Crystal	Symmetry	Functional	Remark	Result
orthorhombic CrAl2Ga2	Fmmm, no. 69	vdW-DF3-opt1	-	cell volume (Z = 4) 353.4 Å³
brownmillerite Sr2MnAlO5	-	PBE+U	-	cell volume 473.8 Å³; number of formula units Z 4
monoclinic Cu2ZrTe3	C2/m, no. 12	r2SCAN+rVV10	-	volume of the unit cell (24 atoms) 596.2 Å³
orthorhombic NaAgS	Fddd, no. 70	r2SCAN+rVV10	-	unit cell volume (Z = 16) 1088 Å³; volume per atom 22.67 Å³
monoclinic RbKAuP	P21/m, no. 11	DFT-PBEsol	-	cell volume (8 atoms) 229.8 Å³; volume per atom 28.73 Å³
Ti5VN6	C2/m	DFT-r2SCAN	-	volume of the conventional unit cell 225.8 Å³; number of formula units Z 2
tetragonal CsFeVO4	I-4, no. 82	DFT-r2SCAN	-	unit-cell volume (Z = 2) 284.6 Å³
orthorhombic HfPb3O8	Immm, no. 71	DFT-PBEsol	-	volume of the unit cell (Z = 2) 329.2 Å³
trigonal CaMn2P2	P-3m1, no. 164	HISS	doubtful	unit cell volume (Z = 1) 106.0 Å³; volume per atom 21.20 Å³
tetragonal BiAlO3	I4/mcm, no. 140	MACE-MPA-0 (machine-learned potential)	-	cell volume V 222.6 Å³; number of atoms in the cell 20
rhombohedral U2Re2Os	R-3m, no. 166	DFT-r2SCAN	-	cell volume (hexagonal axes) 1078 Å³; number of atoms in the cell 60; volume per atom 17.97 Å³
trigonal TlMnNpBr6	P-31c, no. 163	r2SCAN+U+rVV10	-	unit cell volume (18 atoms) 626.4 Å³
cubic MgAuGe	F-43m, no. 216	DFT-r2SCAN	-	unit cell volume (12 atoms) 237.4 Å³
rhombohedral BaSrNCl	R3m, no. 160	SevenNet-l3i5 (machine-learned potential)	-	volume of the unit cell (hexagonal axes) 311.4 Å³; number of formula units Z 3
orthorhombic PbGeSi2O8	Immm, no. 71	DFT-r2SCAN	-	conventional cell volume 231.8 Å³; number of formula units Z 2; volume per atom 9.656 Å³
tetragonal YCdAsO	P4/nmm, no. 129	DFT-r2SCAN	-	conventional cell volume 152.1 Å³; number of formula units Z 2
Zr2CN	R-3m	PET-MAD-S 1.6 (machine-learned potential)	-	conventional cell volume (hexagonal axes, Z = 3) 151.1 Å³; volume per atom 12.59 Å³
C12H30IN6NaO6	R-3	r2SCAN+rVV10	-	volume of the conventional unit cell (hexagonal axes) 1446 Å³; number of atoms in the cell 168
hexagonal Ni2Si	-	DFT-r2SCAN	-	unit cell volume (6 atoms) 63.92 Å³
monoclinic K2CuGaS3	C2/m, no. 12	r2SCANh	-	volume of the unit cell (Z = 4) 749.6 Å³; volume per atom 26.77 Å³
BaMn3FeF11	R3c	DFT-HSE06	-	conventional cell volume (hexagonal axes) 1411 Å³; number of atoms in the cell 96; volume per atom 14.70 Å³
trigonal HfNb3Ti2N6	P3m1, no. 156	r2SCAN+SOC	-	unit cell volume (12 atoms) 125.2 Å³
hexagonal HfZr2N3	P-6m2, no. 187	MS2	-	cell volume 141.3 Å³; number of formula units Z 2
GaMo4Te4Se4	F-43m	r2SCAN+rVV10	-	unit cell volume (Z = 4) 1217 Å³